| Compound | Symmetry | System | Method | Remark | Result | experiment |
|---|---|---|---|---|---|---|
| MgZnO (25% Mg)/zinc oxide on In<sub>0.3125</sub>Al<sub>0.6875</sub>N(0001) | - | - | HSE06 + spin-orbit coupling | - | electron barrier from the first layer into the second -0.369 eV; calculated first layer's gap 3.039 eV; calculated second layer's gap 2.475 eV | - |
| InGaN<sub>2</sub>(010) [wurtzite (10-10)] on a magnesium germanium nitride (010) substrate | - | - | r2SCAN+rVV10 | - | work of separation 1.84 J/m²; shortest distance across 1.88 Å; interface dipole -0.0231 eV | - |
| Cs3La3TeS5 | Cm | - | TM | doubtful | mean electron mass 0.72 m_e | - |
| Ti6TaCo5 | Immm | - | r2SCAN | - | resistivity times mean free path along worst axis 21.6 ×10⁻¹⁶ Ω m²; spin polarisation of current 18 % | - |
| CsSmSe2 | R-3m | - | r2SCAN+rVV10 | - | field gradient Vzz (Cs) -13.8 ×10²¹ V/m²; field gradient's asymmetry (Cs) 0.00; quadrupole coupling size (Cs) 1.14 MHz; highest NQR line (Cs) 0.245 MHz; field gradient Vzz (Se) -0.168 ×10²¹ V/m²; field gradient's asymmetry (Se) 0.00 | - |
| SC16 AsGa | - | T = 600 K | r2SCAN | - | lattice thermal conductivity 6.7 W/(m K); isotopically pure lattice thermal conductivity 6.7 W/(m K); lattice thermal conductivity in 100 nm grains 3.7 W/(m K); lattice thermal diffusivity 3.5 mm²/s; isochoric heat capacity 1.93 MJ/(m³ K); heat capacity weighted anharmonic linewidth percent of frequency 1.8 | - |
| Br<sub>6</sub>Li<sub>2</sub>Zr | P-31m, trigonal | - | rev-vdW-DF2 | - | density 4.049 g/cm³; mean distance to the nearest neighbour 2.660 Å; lattice constant a 6.660 Å; lattice constant c 6.240 Å; mean distance from the Zr site to its 6 nearest neighbours 2.643 Å | - |
| CuLaS<sub>2</sub> | Pnma, orthorhombic | - | r2SCAN + spin-orbit coupling | - | valence spin splitting 0.00 meV; valence spin splitting coefficient α 0.00 eV Å; conduction spin splitting 0.00 meV; conduction spin splitting coefficient α 0.00 eV Å | - |
| BeBr2 | Ibam | - | r2SCAN+D4 | - | energy of formation -1.15 eV/atom | formation enthalpy = -88.4 kcal/mol (298 K) |
| FeO<sub>2</sub>Rb | P2<sub>1</sub>/c, monoclinic | - | the RPA on the spins' coupling (on r2SCAN+U's orbitals) | - | lead of parallel spins by the RPA -326 meV per magnetic atom | - |
| ordered CsK<sub>0.5</sub>Rb<sub>0.5</sub>Se | P-4m2, tetragonal | at the lattice parameters of Cs<sub>2</sub>KRbTe<sub>2</sub> | r2SCAN | - | mean distance to the nearest neighbour 3.764 Å; mean distance from the Se site to its 8 nearest neighbours 3.770 Å | - |
| LaPtRhY | Amm2, orthorhombic | - | r2SCAN | - | resistivity times mean free path along worst axis 23.1 ×10⁻¹⁶ Ω m² | - |
| ordered W<sub>0.5</sub>Mo<sub>0.5</sub>Te<sub>0.5</sub>S<sub>1.5</sub> | P3m1, trigonal | - | r2SCAN+rVV10 | - | states at Fermi level with spin-orbit coupling 0.06 per eV per atom | - |
| F<sub>9</sub>HgTl<sub>3</sub>Zn<sub>2</sub> | P-3m1, trigonal | - | r2SCAN shifted to the HSE06 gap | - | refractive index at long wavelengths 1.84; electronic permittivity 3.37; refractive index at 589 nm 1.88; birefringence at long wavelengths 0.002; birefringence at 589 nm 0.003; Abbe number 29 | - |
| CPRu<sub>2</sub>Sm | Cmcm, orthorhombic | - | r2SCAN | - | states at the Fermi level 0.30 per eV per atom | - |
| CoPt<sub>6</sub>V<sub>2</sub> | Fmmm, orthorhombic | - | r2SCAN | - | largest spin moment within a sphere 1.98 μB | - |